Computed values

Within r2SCAN meta-GGA, Sn₃Sc₇C₂ in Cmmm is found to have an electrons per atom (filled shells, Sc 3d) of 1.8, a band centre from the Fermi level (filled shells, Sc 3d) of -2.35 eV, an electrons per atom (filled shells, Sn 5s) of 1.4, a band centre from the Fermi level (filled shells, Sn 5s) of -7.95 eV, an electrons per atom (filled shells, Sn 5p) of 3.3 and a band centre from the Fermi level (filled shells, Sn 5p) of -2.67 eV. Within r2SCAN meta-GGA, W₂BiKO₈ in C2/c (temperature: 300 K) is found to have a lattice thermal conductivity (a) of 1.5 W/(m K), a lattice thermal conductivity (b) of 1.1 W/(m K) and a lattice thermal conductivity (c) of 1.8 W/(m K). Within DFT (PBEsol), Sn₂Nd₂Ca₂O in I4/mmm (remark: 4f moments left out) is found to have a net moment of 0.00 μB/atom. Within r²SCAN+D3(BJ), rock-salt InAs in Fm-3m (-4.5% uniaxial strain along [110]) (remark: doubtful) is found to have an energy relative to the unstrained cell of 13.89 meV/atom. Within r²SCAN+rVV10, Cu₂AgRb₃Br₈ in P3̄m1 is found to have a volume of 31.5 Å³/atom. Within r2SCAN meta-GGA, the NiAsO₂ (100) surface in P2/c (terminated by half a plane of As over O) is found to have a work function of 3.56 eV. Within r2SCAN meta-GGA, PdTiB in Cmcm is found to have a states at the Fermi level per eV per atom of its element (Ti 3d) of 0.73, a states at the Fermi level per eV per atom of its element (Pd 4d) of 0.28 and a states at the Fermi level per eV per atom of its element (B 2p) of 0.13. Within r2SCAN meta-GGA, ScO in P63/m is found to have a field gradient Vzz (Sc) of 3.78 ×10²¹ V/m², a field gradient's asymmetry (Sc) of 0.48, a quadrupole coupling size (Sc) of 20.1 MHz, a highest NQR line (Sc) of 4.20 MHz, a field gradient Vzz (O) of 1.25 ×10²¹ V/m² and a field gradient's asymmetry (O) of 0.28. MgBa₂P₂ in Cmc2₁ was studied in r²SCAN and r²SCAN+rVV10 (remark: signs depend on the cell's orientation), where its electrons' part of the Pockels coefficient (r33) equals -1.78 pm/V, its electrons' part of the Pockels coefficient (r42) equals 0.57 pm/V, its electrons' part of the Pockels coefficient (r23) equals 0.62 pm/V, its electrons' part of the Pockels coefficient (r13) equals 0.85 pm/V and its electrons' part of the Pockels coefficient (r51) equals 0.83 pm/V. Within PET-OMat-S (machine-learned potential), NbCoRuSi2 in I-4m2 is found to have a shear modulus (Hill average) of 87.65 GPa, a Young's modulus (Hill average) of 229.5 GPa, an elastic constant C11 of 305.7 GPa, an elastic constant C12 of 146.1 GPa, an elastic constant C13 of 133.7 GPa and an elastic constant C33 of 367.4 GPa. Ag₃Cs₂H₅ in C2/m (same cell size and shape as Cs₂Na₃H₅) was studied in HSE06 hybrid DFT, where its calculated band gap equals 1.74 eV. ordered Hf₀.₅Zr₀.₅GeO₄ in C2/m was studied in DFT (PBEsol), where its lowest optical phonon at the zone centre (negative if imaginary) equals 70.92 cm⁻¹, its mean electronic relative permittivity equals 4.810 and its long-wavelength refractive index (mean over directions) equals 2.193.